Formula & Space group & Method & Result \\
\hline
rhombohedral KRhSe$_{2}$ & R$\bar{3}$m & r2SCAN & volume of the conventional unit cell (hexagonal axes) 274.5 Å³; number of atoms in the cell 12 \\
trigonal WReSSe$_{3}$ & P3m1 & PBE+D3(BJ) & volume of the conventional unit cell (6 atoms) 114.7 Å³ \\
LiCoGaH5 & P4/nmm & PBE & volume of the conventional unit cell 116.5 Å³; number of formula units Z 2; volume per atom 7.280 Å³ \\
cubic Cd$_{4}$SeS$_{3}$ & P$\bar{4}$3m & PET-MAD-S 1.6+D3(BJ) (machine-learned potential) & volume of the conventional unit cell (8 atoms) 206.3 Å³ \\